Simulation summary

r2SCAN meta-GGA gives Ca7Ge3N2 [#65] a mean Bader charge (Ca) of 1.35 e, a mean Bader charge (Ge) of -1.78 e and a mean Bader charge (N) of -2.05 e.

r2SCAN+U predicts that GdFeO3-type LaTiO3 has a mean Bader charge (La) of 2.12 e, a mean Bader charge (Ti) of 2.04 e and a mean Bader charge (O) of -1.39 e.

r2SCAN meta-GGA gives LaNiAl4 [#51] a mean Bader charge (La) of 1.17 e, a mean Bader charge (Ni) of -3.73 e and a mean Bader charge (Al) of 0.64 e.

r2SCAN meta-GGA gives Cu2Ag3Au4 [#12] a mean Bader charge (Cu) of 0.34 e, a mean Bader charge (Ag) of 0.16 e and a mean Bader charge (Au) of -0.29 e.

r2SCAN+rVV10 predicts that AgHgCl4 [#14] has a mean Bader charge (Ag) of 0.84 e, a mean Bader charge (Hg) of 0.89 e and a mean Bader charge (Cl) of -0.43 e.

r2SCAN+rVV10 gives Sn6As5 [C2/m] a mean Bader charge (Sn) of 0.64 e and a mean Bader charge (As) of -0.77 e.

r2SCAN meta-GGA gives MnPd12Cu3 [P4/mmm] a mean Bader charge (Mn) of 0.99 e, a mean Bader charge (Pd) of -0.16 e and a mean Bader charge (Cu) of 0.31 e.

r2SCAN meta-GGA predicts that Sc2NbPd9 [#123] has a mean Bader charge (Sc) of 1.66 e, a mean Bader charge (Nb) of 1.52 e and a mean Bader charge (Pd) of -0.54 e.

r2SCAN meta-GGA predicts that LaPdPtGa2 [P4/nmm] has a mean Bader charge (La) of 1.65 e, a mean Bader charge (Pd) of -0.79 e, a mean Bader charge (Pt) of -1.53 e and a mean Bader charge (Ga) of 0.33 e.

r2SCAN+rVV10 gives C14H8I2 [#15] a mean Bader charge (C) of -0.05 e, a mean Bader charge (H) of 0.05 e and a mean Bader charge (I) of 0.12 e.

r2SCAN+rVV10 gives Cs2AgAuCl6 [Fm-3m] a mean Bader charge (Cs) of 0.87 e, a mean Bader charge (Ag) of 0.76 e, a mean Bader charge (Au) of 0.76 e and a mean Bader charge (Cl) of -0.55 e.

r2SCAN meta-GGA predicts that LaHSe [#194] has a mean Bader charge (La) of 1.84 e, a mean Bader charge (H) of -0.61 e and a mean Bader charge (Se) of -1.23 e.